First-principles data

K2MnBr4 (space group I4/mmm) | MACE-MPA-0 (machine-learned potential) (remark: not the ground state) | unit-cell volume: 480.0 Å³ | number of formula units Z: 2
tetragonal Hf-Ga compound Hf3Ga11 (space group P4/mmm, no. 123) | DFT-PBE | unit-cell volume: 248.9 Å³ | number of formula units Z: 1
tetragonal AlGaP2 (aluminum gallium phosphide) (space group P-4m2, no. 115) | DFT (LDA) | unit-cell volume (4 atoms): 79.26 Å³
orthorhombic Sr-Co-Sn compound SrCoSn2 (space group Cmcm, no. 63) | DFT (r2SCAN) | unit-cell volume: 402.7 Å³ | number of atoms in the cell: 16
tetragonal O3SZn4 (space group I-42m, no. 121) | DFT (r2SCAN) | unit-cell volume: 213.7 Å³ | number of formula units Z: 2
rhombohedral Rb2PtNp3O12 (rubidium platinum neptunium oxide) (space group R-3m, no. 166) | DFT (r2SCAN) | unit-cell volume (hexagonal axes, Z = 3): 936.4 Å³ | volume per atom: 17.34 Å³
tetragonal Co-Ni-In compound Co2NiIn3 (space group P4/mmm, no. 123) | DFT (r2SCAN) (remark: doubtful) | unit-cell volume: 90.61 Å³ | number of atoms in the cell: 6
triclinic Cu2S3SeSnZn (space group P1, no. 1) | hybrid DFT (HSE06) | unit-cell volume (8 atoms): 167.9 Å³ | volume per atom: 20.99 Å³
orthorhombic LaAlSe2 (lanthanum aluminum selenide) (space group Pmn2_1, no. 31) | DFT-PBEsol | unit-cell volume (Z = 2): 187.1 Å³
WMoS8 (space group P1) | r2SCAN+D4 | unit-cell volume: 467.4 Å³ | number of formula units Z: 2
Er5Co3B (space group P63/mcm) | DFT-PBE | unit-cell volume (Z = 2): 355.0 Å³ | volume per atom: 19.72 Å³
PtNiGe2 (space group Pmc21) | DFT-PBEsol | unit-cell volume: 120.3 Å³ | number of atoms in the cell: 8
orthorhombic Zr2AlN3 (zirconium aluminum nitride) (space group Immm, no. 71) | r2SCAN-L | unit-cell volume: 132.1 Å³ | number of atoms in the cell: 12
tetragonal Ta-Ti-Al compound TaTi4Al5 (space group P4/mmm, no. 123) | DFT (r2SCAN) | unit-cell volume (Z = 1): 161.6 Å³ | volume per atom: 16.16 Å³
MgIn2 (space group P2/m) | DFT (r2SCAN) | unit-cell volume: 142.7 Å³ | number of formula units Z: 2 | volume per atom: 23.78 Å³
monoclinic YAlO3 (yttrium aluminum oxide) (space group Cm, no. 8) | DFT-PBEsol | unit-cell volume (Z = 4): 248.0 Å³
Nb2Ni (space group I4/mcm) | MACE-MPA-0 (machine-learned potential) | unit-cell volume: 192.0 Å³ | number of formula units Z: 4
SiTe2 (space group C2/c) | r2SCAN+D3(BJ) | unit-cell volume (12 atoms): 416.3 Å³
tetragonal Sr3Ta2SnO9 (strontium tantalum tin oxide) (space group P4/mmm, no. 123) | DFT-PBE | unit-cell volume: 206.6 Å³ | number of formula units Z: 1
tetragonal Pd-Bi compound Pd4Bi3 (space group I4/mmm, no. 139) | MACE-MPA-0 (machine-learned potential) | unit-cell volume (Z = 2): 288.5 Å³ | volume per atom: 20.61 Å³
tetragonal I4In2Se (space group I4/mmm, no. 139) | optB88-vdW | unit-cell volume: 581.9 Å³ | number of atoms in the cell: 14
rhombohedral ClCuFH (space group R3m, no. 160) | PBE+D3(BJ) | unit-cell volume (hexagonal axes, Z = 3): 209.2 Å³ | volume per atom: 17.43 Å³
HfTi2O2 (space group Cmmm) | DFT (r2SCAN) | unit-cell volume: 120.7 Å³ | number of atoms in the cell: 10
InO (space group I4/mmm) | revTPSS | unit-cell volume (8 atoms): 147.0 Å³
hexagonal MgZrTe2 (magnesium zirconium telluride) (space group P6_3/mmc, no. 194) | DFT (r2SCAN) | unit-cell volume (Z = 2): 202.6 Å³
zinc-blende HgTe | AM05 | unit-cell volume: 280.3 Å³ | number of atoms in the cell: 8 | volume per atom: 35.04 Å³
tetragonal Mg-Tm-Sn compound MgTmSn (space group I4/mmm, no. 139) | DFT (r2SCAN) | unit-cell volume (Z = 4): 309.9 Å³
rhombohedral BaLa3SbTe3 (space group R3m, no. 160) | r2SCAN+rVV10 | unit-cell volume (hexagonal axes): 863.0 Å³ | number of formula units Z: 3 | volume per atom: 35.96 Å³
trigonal Pt-Cu compound Pt3Cu2 (space group P-3m1, no. 164) | DFT (r2SCAN) | unit-cell volume (Z = 1): 69.97 Å³
orthorhombic Pt-Ni compound PtNi5 (space group Cmmm, no. 65) | SevenNet-l3i5 (machine-learned potential) | unit-cell volume: 140.8 Å³ | number of formula units Z: 2
orthorhombic Co-Be compound CoBe3 (space group Immm, no. 71) | DFT (r2SCAN) | unit-cell volume: 64.96 Å³ | number of formula units Z: 2 | volume per atom: 8.120 Å³
cubic BaNaO6WY (space group F-43m, no. 216) | DFT (r2SCAN) | unit-cell volume (Z = 4): 573.4 Å³ | volume per atom: 14.34 Å³